- Y₂CaO₄ (Pnma): r2SCAN meta-GGA unit cell volume 388.6 Å³, number of atoms in the cell 28